r²SCAN run on cubic Sc3Ni6In2 (space group Im-3m, No. 229) finished: absorptive part of the interband relative permittivity at 3 eV = 9.7, absorptive part of the interband relative permittivity at 5 eV = 6.3
r²SCAN run on orthorhombic CaRh2Al10 (space group Cmcm, No. 63) finished: absorptive part of the interband relative permittivity at 3 eV = 19, absorptive part of the interband relative permittivity at 5 eV = 8.1